Calculated properties

Compound  Symmetry  Functional  Result
cubic Ca2AlTaO6  Fm-3m  r²SCAN+rVV10  unit-cell volume 447.8 Å³; number of atoms in the cell 40; volume per atom 11.20 Å³
rhombohedral arsenic  R-3m  DFT (r2SCAN)  unit-cell volume (hexagonal axes, 6 atoms) 170.6 Å³
rhombohedral InGaMgO4  R3m  DFT (r2SCAN)  unit-cell volume (hexagonal axes) 243.7 Å³; number of atoms in the cell 21; volume per atom 11.61 Å³
FeWSe4  P2/c  DFT-PBEsol  unit-cell volume 215.5 Å³; number of formula units Z 2
orthorhombic CdHgTe2  Pmn21  Stillinger-Weber (force field)  unit-cell volume 270.7 Å³; number of formula units Z 2; volume per atom 33.84 Å³
SmMg2H7  P41212  HSE06+D3  unit-cell volume (40 atoms) 340.4 Å³; volume per atom 8.510 Å³
LiNbO3-type magnesium metasilicate  -  rigid-ion Morse (force field)  unit-cell volume (hexagonal axes) 266.9 Å³; number of formula units Z 6; volume per atom 8.897 Å³
orthorhombic Li2VTeO6  Pnn2  DFT (r2SCAN)  unit-cell volume 203.2 Å³; number of atoms in the cell 20
hexagonal NbMoPt6  P-6m2  optB88-vdW  unit-cell volume (8 atoms) 126.6 Å³
monoclinic Sr2CaSnTe2Se2  P2/m  DFT (r2SCAN)  unit-cell volume 258.5 Å³; number of formula units Z 1
cubic NaCaBO3  P213  DFT (r2SCAN)  unit-cell volume 346.8 Å³; number of formula units Z 4; volume per atom 14.45 Å³
triclinic Sr2FeN2  P-1  DFT (r2SCAN)  unit-cell volume (25 atoms) 462.5 Å³
monoclinic Si2O3S  P21  r²SCAN+rVV10  unit-cell volume (Z = 2) 189.1 Å³
LiPbTiH6  P4/nmm  PET-OMat-S (machine-learned potential)  unit-cell volume 209.2 Å³; number of formula units Z 2
CdSe  Fm-3m  SevenNet-0 (machine-learned potential)  unit-cell volume (8 atoms) 190.7 Å³
tetragonal MgCu2SnS4  I-4  PET-OMAD-S (machine-learned potential)  unit-cell volume 323.0 Å³; number of atoms in the cell 16; volume per atom 20.19 Å³
orthorhombic Ca2AuSn3  Fmmm  DFT (r2SCAN)  unit-cell volume (Z = 8) 1344 Å³
BaGa2Se4  Cccm  DFT-PBEsol  unit-cell volume (Z = 4) 788.0 Å³; volume per atom 28.14 Å³
monoclinic AlZn  Cm  BEEF-vdW  unit-cell volume (Z = 6) 193.2 Å³
CsCl-type MgPd  Pm-3m  DFT (r2SCAN)  unit-cell volume (2 atoms) 31.54 Å³
orthorhombic Pd3Pt3Cu2  Immm  r²SCAN+SOC  unit-cell volume (16 atoms) 227.3 Å³
tetragonal Ti8N  P42/mnm  DFT-PBEsol  unit-cell volume (Z = 2) 275.1 Å³
cubic perovskite strontium tin oxide  -  BLYP+D3(BJ)  unit-cell volume 70.19 Å³; number of formula units Z 1
orthorhombic VFe2Sn3  Cmmm  DFT-PBEsol  unit-cell volume (12 atoms) 216.0 Å³
D022 niobium trialuminide  -  PW91  unit-cell volume (8 atoms) 128.6 Å³
hexagonal SnGe  P63/mmc  DFT-PBE  unit-cell volume 100.5 Å³; number of atoms in the cell 4
hexagonal Ti3Mo2WSe12  P-62m  PBE+D3(BJ)  unit-cell volume 366.2 Å³; number of atoms in the cell 18; volume per atom 20.34 Å³
rhombohedral Y2CoCuO6  R-3  DFT (r2SCAN)  unit-cell volume (hexagonal axes) 315.3 Å³; number of formula units Z 3
tetragonal WBe8Sn3Si4P16  I-4  DFT (r2SCAN)  unit-cell volume (Z = 2) 1158 Å³
Li2CrSi4O10  P-1  r²SCAN+U+rVV10  unit-cell volume (Z = 1) 214.4 Å³
orthorhombic copper(I) gallium oxide  Pna21  DFT-PBEsol  unit-cell volume (16 atoms) 186.6 Å³
rhombohedral SrSiF  R-3m  DFT (r2SCAN)  unit-cell volume (hexagonal axes) 361.3 Å³; number of atoms in the cell 18